Simulation summary

formula  symmetry  system  method  result
CrVS<sub>3</sub>  No. 11  -  r²SCAN  magnetic transition temperature (MFA) 648 K; Curie–Weiss temperature 148 K; bandwidth of the spin-wave dispersion 320 meV; spin-wave velocity v<sub>sw</sub> (maximum) 8.4 km/s; minimum magnon velocity v<sub>min</sub> 3.7 km/s
cubic boron nitride  -  Be–O complex (Be<sub>B</sub>–O<sub>N</sub>)  r²SCAN  binding energy of the complex ((Be<sub>B</sub>-O<sub>N</sub>)<sup>×</sup> from Be<sub>B</sub>′ + O<sub>N</sub><sup>•</sup>, energy released on pairing) 1.50 eV